formula & space group & case & theory & remark & result \\
\hline
B2AsP & Pmn21 & - & a thermal average over PBEsol's bands (fitted to HSE06's) & - & electron conductivity effective mass (HSE06) 0.305 mₑ \\
KRbS & No. 62 & $\mathrm{As_{S}}$, 1 in 8 & v2-sregTM & - & M$_{tot}$ per cell 1.011 μ_B; highest spin moment of any atom 0.333 μ_B \\
Y2AuAl & Amm2 & - & DFT (r2SCAN) & - & G 34.6 GPa; Young's modulus 90.0 GPa; Poisson's ratio 0.30; mass per unit volume 6.85 g/cm3; hydrostatic bulk modulus 74.3 GPa; universal anisotropy index A^U 1.6 \\
Zr2CoGe2 & C2/m & (31-1) surface & DFT (r2SCAN) & - & vacuum work function 4.10 eV \\
AlIn$_{7}$P$_{8}$ & No. 216 & $\mathrm{V_{In}}$, site 4a at 0 0 0, in the growth that favours it most & r2SCAN+rVV10 with HSE06 band edges & further charges may be stable & midgap formation energy 2.21 eV \\
Rh3Pt2B2 & C2/m & - & DFT (r2SCAN) & - & mean atomic volume 12.3 Å³ per atom \\
Au$_{3}$Mg$_{2}$Sc$_{2}$Zn & No. 115 & - & DFT (r2SCAN) & - & mean atomic volume 18.1 Å³ per atom \\
HgPbPd$_{2}$ & No. 225 & (110) slab & r2SCAN+rVV10 & - & vacuum work function 4.50 eV \\
AlGa$_{3}$N$_{4}$ & No. 6 & $\mathrm{V_{N}}$, site 1a at 0.88 0 0.67 & r2SCAN with HSE06 band edges & further charges may be stable & ZPL (h⁺ capture at q = 0) 3.20 eV; Franck–Condon shift for hole capture at charge 0 0.69 eV; average phonon energy for hole capture in charge state 0 50 meV; lower bound on the Huang–Rhys factor S for hole capture in charge state 0 13.9; classical hole capture barrier from the configuration coordinate diagram (initial charge 0) 2.31 eV; luminescence peak if a centre of charge 0 captures a hole radiatively 2.52 eV \\
manganese nickel zinc carbide (Mn$_{2}$NiZnC) & P4/mmm & - & DFT-PBEsol & without LO-TO splitting & highest optical phonon frequency at Γ 695 cm⁻¹ \\
CK$_{2}$N$_{4}$O$_{5}$ & No. 14 & - & r2SCAN + spin-orbit coupling & - & magnitude of the valence-band spin splitting 0.00 meV; valence-band spin-splitting constant 0.00 eV Å; magnitude of the conduction-band spin splitting 0.00 meV; SOC-induced spin-splitting parameter α (conduction band) 0.00 eV Å \\
La$_{2}$Ni$_{2}$Sn & No. 65 & - & DFT (r2SCAN) & metallic, and in good metals electrons carry most of the heat & Pugh's ratio B/G 3.60; speed of sound (longitudinal) 3.60 km/s; v$_{t}$ 1.62 km/s; average sound velocity 1.83 km/s; Debye temperature θ$_{D}$ 191 K; κ$_{L}$,min 0.47 W/m-K \\